Calculated properties

compound	symmetry	theory	result
Na₂SiO₃	Cmc2₁, no. 36	MACE-MPA-0 (machine-learned potential)	volume of the unit cell 320.5 Å³; number of formula units Z 4
Li₂TlInI₄	P2/m, no. 10	PBEsol	unit cell volume 260.0 Å³; number of atoms in the cell 8; volume per atom 32.51 Å³
Nb3Mn7FeIn	P3m1	r²SCAN	cell volume (Z = 1) 173.2 Å³; volume per atom 14.43 Å³
Mg2NF	I41/amd	LDA	unit-cell volume (Z = 4) 172.7 Å³; volume per atom 10.79 Å³